Calculations on CaCu2GaF8 (C2/m) with r²SCAN yield a C44 of 15.3 GPa, a C55 of 26.9 GPa, a C66 of 10.9 GPa, a C15 of 23.3 GPa, a C25 of 0.5 GPa and a C35 of 5.5 GPa.
With r²SCAN, we obtain for Tm2Cr2C3 (C2/m) a C44 of 64.9 GPa, a C55 of 95.7 GPa, a C66 of 104 GPa, a C15 of -33.2 GPa, a C25 of 10.8 GPa and a C35 of 26.0 GPa.